Computed values

## LuCo₂Ge₂ (I4/mmm, #139), +1.5% axial strain in the [001] direction
GGA-PBEsol results
density of states within about 0.2 eV of the Fermi level: 0.542 states/eV per atom
energy relative to the unstrained cell: 1.397 meV/atom
uniaxial stress, positive in tension: 2.395 GPa

## MgBeCd₄Zn₂Te₈ (Cm, #8)
optPBE-vdW results
remark: doubtful: it includes the strain energy of another functional's geometry
energy of mixing from MgCd2ZnTe4 and BeCd2ZnTe4 in the P3m1 structure: -3.537 meV/atom

## TiNb₄Mo₃ (P4/mmm, #123)
phonons alone in PBEsol, at 300 K results
mean free path of electrons at 300 K: 4.7 nm

## ordered AlSb₀.₅As₀.₅ (P-4m2, #115), Hᵢ, under the most favorable growth conditions for the defect
r2SCAN+rVV10 with HSE06 band edges results
formation energy with Fermi level at valence band top (charge +1): 1.32 eV
formation energy with Fermi level at valence band top (charge 0): 2.04 eV
formation energy with Fermi level at valence band top (charge -1): 2.44 eV

## KHf₂N₃ (P-3m1, #164)
PET-OMat-S (machine-learned potential) results
shear modulus (Hill average): 77.19 GPa
Young's modulus (Hill average): 193.7 GPa
elastic constant C11: 319.6 GPa
elastic constant C12: 106.5 GPa
elastic constant C13: 35.86 GPa
elastic constant C33: 225.1 GPa

## CdVO3Cl (Pnma)
HSE results
calculated least direct gap: 4.21 eV

## hexagonal SrPd₅(11-21)/tetragonal La₂O₂Te(101) contact
r2SCAN+rVV10 with HSE06 band edges results
remark: this method failed a lab check: a barrier's change between two metals on one substrate
electron barrier: 1.75 eV
hole barrier: 0.864 eV

## ZrP2S6 (P42/m), P vacancy, in the growth that favours it most
r2SCAN with HSE06 band edges results
formation energy with Fermi level at valence band top (charge +3): 0.85 eV
formation energy with Fermi level at valence band top (charge +2): 0.57 eV
formation energy with Fermi level at valence band top (charge +1): 0.47 eV

## TaWS₄ (Pm, #6)
r2SCAN+rVV10 results
remark: metallic, and in good metals electrons carry most of the heat
bulk over shear modulus: 1.50
longitudinal sound speed: 3.90 km/s
transverse sound speed: 2.31 km/s
mean sound speed: 2.56 km/s
Debye temperature: 288 K
minimum lattice thermal conductivity: 0.67 W/(m K)

## YIrP (P6₃/mmc, #194)
r²SCAN results
interband ε2 (0.5 eV): 29
interband ε2 (0.75 eV): 23
interband ε2 (1 eV): 18
interband ε2 (1.25 eV): 17
interband ε2 (1.5 eV): 9.6
interband ε2 (2 eV): 8.9

## Ca₂(O₂)Cl₃ (C2/m, #12)
r²SCAN results
mean Bader basin volume (Ca): 13.0 Å³
mean Bader basin volume (O): 15.0 Å³
mean Bader basin volume (Cl): 32.5 Å³

## Ba₂Ag₂ThSe₅ (C2/m, #12)
r2SCAN+rVV10 results
formation energy: -1.6 eV per atom

## MgSe₂ (R-3m, #166), (0001)-plane biaxial strain: +1.2%
HSE results
volume: 25 Å³ per atom

## BaMn₂P₂ (I4/mmm, #139), (103)-oriented surface, top layer Mn, then P, from the bulk band edges
r²SCAN results
surface electron affinity: 3.0 eV

## Ra₂Cu₂VF₁₂ (P-1, #2)
r2SCAN+U results
nearest neighbours (V–F): 1.80 Å
nearest neighbours (Cu–F): 1.86 Å
nearest neighbours (Ra–F): 2.78 Å

## Ac₄Cu₃MnO₁₂ (Im-3m, #229)
r2SCAN+U results
formation energy: -2.5 eV per atom

## rooseveltite (bismuth orthoarsenate), V(O), Wyckoff 4e, x = 0.36, y = 0.6, z = 0.03
r2SCAN with HSE06 band edges results
transition level above valence band (+2/0): 2.21 eV
transition level below conduction band (+2/0): 2.61 eV
transition level above valence band (0/-2): 3.35 eV
transition level below conduction band (0/-2): 1.47 eV

## MnFeGe2 (P4/mmm), on the lattice of MnFeSi2
r²SCAN results
elastic constant C12: 276.5 GPa
elastic constant C13: 261.7 GPa
elastic constant C33: 523.0 GPa
elastic constant C44: 98.22 GPa
largest spin moment on one atom: 0.954 μB
Poisson's ratio (Hill average): 0.355

## MnRuAs (Pnma, #62)
r²SCAN results
magnetic moment: 0.0 μB per atom
experiment: MnRuAs (Fe2P type, P-62m): saturation moment per atom 1.3 μB

## 3C-carborundum, platinum interstitial migration, q = +2
r²SCAN results
migration barrier (in all three dimensions): 2.33 eV

## HfTaMoSe6 (P-1)
r2SCAN+rVV10 results
formation energy: -1.0 eV per atom

## Cs2Cd(SeO3)2 (R-3m)
r²SCAN results
electron effective mass: 0.70 electron masses

## CuScHfS₄ (Imma, #74), F(S), 8i site at (0.24, 0.25, 0.01)
HSE results
remark: further charges may be stable
transition level above valence band (+1/0): 0.90 eV
transition level below conduction band (+1/0): 0.00 eV

## magnesium gallium selenide (P-42m, #111)
TM results
formation energy: -0.8 eV per atom